Simulation summary

Compound & Space group & Case & Functional & Remark & Result \\
\hline
Rb2CuMnBr6 & I4/mmm & - & r²SCAN+U+rVV10 & - & Bader partial charge averaged over Rb sites 0.87 e; Bader partial charge averaged over Cu sites 0.82 e; Bader partial charge averaged over Mn sites 1.36 e; Bader partial charge averaged over Br sites -0.65 e \\
2H-MoSe2 & P63/mmc & (0001) slab, top layer Se, then Mo, from the bulk band edges & r²SCAN+rVV10 & - & CBM depth below vacuum 4.15 eV \\
As1 Ga2 In1 N2 & Imm2 & - & r2SCAN & - & lowest q = 0 optical phonon frequency ν_opt (minus sign if imaginary) 70.15 cm-1 \\
GaSe on Bi2Se3 & - & - & r²SCAN+rVV10 & - & areal binding energy 12.79 meV/Å^2; interlayer spacing 3.455 angstrom; interface dipole potential step -0.084 eV \\
Ni1 O7 P2 & C2 & - & HSE06 & - & highest Ni on-site moment magnitude within atom-centered spheres 1.78 μ_B; highest O on-site moment magnitude within atom-centered spheres 0.29 μ_B \\
Zn (0001) coating on SrMoO4 (112) (scheelite structure) & - & - & r²SCAN+rVV10 with HSE06 band edges & - & n-type SBH 1.09 eV \\
Ba2SnS4 (barium tin sulfide) & Ama2 & - & r²SCAN and r²SCAN+rVV10 & signs depend on the cell's orientation & optical-phonon contribution to the Pockels tensor element r42 0.66 pm/V; optical-phonon contribution to the Pockels tensor element r13 -0.81 pm/V; optical-phonon contribution to the Pockels tensor element r23 0.26 pm/V; optical-phonon contribution to the Pockels tensor element r51 -0.27 pm/V; optical-phonon contribution to the Pockels tensor element r33 0.70 pm/V \\
Sc-Co-Ga compound Sc3Co4Ga2 & C2/m & - & r2SCAN & - & saturation magnetization 0.40 T; spin polarization at the Fermi level -30 % \\
fcc Ca & Fm-3m & +3% uniaxial strain along [111] & HSEsol & - & density of states within about 0.2 eV of the Fermi energy 0.963 states/eV per atom; average vF 5.654 10⁵ m/s \\
Nb-V-Pt compound NbV2Pt & P42/mmc & - & r2SCAN & - & magnetic moment per atom 0.00 μB per atom \\
Cu3Au-type TiZn3 & - & no spin & r2SCAN & - & formation energy from the elements -0.22 eV per atom \\
Bi1 Sb1 Sc2 Te6 & Cm & neutral tellurium-site vacancy (site 4 of 6), 30-atom cell & HSE06+D3(BJ) & - & calculated largest gap near EF 1.069 eV; calculated energy gap between occupied and unoccupied states 1.069 eV \\
Ni-Cu-In compound NiCu3In2 & P-3m1 & - & LDA & - & lowest q = 0 optical phonon frequency ν_opt (minus sign if imaginary) 86.99 cm-1 \\
Ba3 O26 Si4 Ta6 & P-62m & - & r2SCAN & signs depend on the cell's orientation & optical-phonon contribution to the Pockels tensor element r11 -0.37 pm/V \\
Ga4 O8 Si1 & C2/m & nitrogen-for-oxygen substitution, site 4i at 0.35 0 0.54 & r²SCAN with HSE06 band edges & - & zero-phonon line (ZPL) for electron capture at q = 0 2.91 eV; lattice relaxation energy for electron capture by the 0 charge state 1.37 eV; ⟨ħω⟩ (e⁻ capture, initial q = 0) 56 meV; HR factor S, lower limit (e⁻ capture, charge state 0) 24.4; classical barrier for electron capture by multiphonon emission at a center of charge 0 0.44 eV; Eem (radiative e⁻ capture, initial charge 0) 1.54 eV \\
As1 Se5 & Cm & - & r²SCAN+rVV10 & - & volume-normalised absorption cross-section of a small spherical particle in water over 400–700 nm 7.1 μm²/μm³; volume-normalised absorption cross-section of a small spherical particle in water over 700–1350 nm 5.1 μm²/μm³ \\
LiLa2AuO2TeS & Pmm2 & 1 + 1 superlattice & vdW-DF2 & - & formation energy from the elements -2.36 eV per atom \\
Ge3 Se4 Sr1 & Pm & - & r²SCAN+rVV10 & - & convex hull distance ΔE_hull 76 meV per atom; cohesion energy 3.84 eV per atom; mass per unit volume 5.24 g/cm³ \\
ZnIn2SnAs4 (zinc indium tin arsenide) & I-42m & valence-band holes & r²SCAN+SOC & The undoped crystal's own electrons and holes change the coefficient by 10 μV/K or more up to 10¹⁸ per cm³ at 300 K, up to 10¹⁹ at 600 K and up to 10¹⁹ at 900 K, and the second set's often at heavier doping and lower temperature too. Those values, of which some even have their sign reversed, hang on the gap, and on giving electrons and holes the same relaxation time. r2SCAN usually makes a gap too narrow. HSE06 gives these bands a gap of 0.49 eV & 300 K Seebeck coefficient when doped to 1e+18 carriers per cubic centimeter 379 μV/K; 300 K Seebeck coefficient when doped to 1e+19 carriers per cubic centimeter 248 μV/K; 300 K Seebeck coefficient when doped to 1e+20 carriers per cubic centimeter 103 μV/K; 300 K Seebeck coefficient when doped to 1e+21 carriers per cubic centimeter 40 μV/K \\
Mg-Cu compound Mg15Cu & P-6m2 & - & r2SCAN & - & average Bader volume per Mg atom 13.6 Å3; average Bader volume per Cu atom 41.6 Å3 \\
Cl2 F2 Pb1 Tl2 & I4/mmm & - & r²SCAN+rVV10 shifted to the HSE06 gap & - & n(E ⊥ c) at 589 nm 2.04; n (E ∥ c, λ = 589 nm) 2.22 \\
AgNi5 & Cmmm & - & vdW-DF-cx & - & magnetic moment per atom 0.43 μB per atom \\
Hf2GeAs & P4/mmm & - & r2SCAN & - & Re(ε) at 633 nm 8.7; imaginary permittivity ε″ at 633 nm 14 \\
Sc-Ti-In compound Sc5TiIn2 & Amm2 & - & r2SCAN & - & occupation n_5p per In atom 2.9; centre of gravity of the occupied In 5p states with respect to the Fermi energy -2.03 eV \\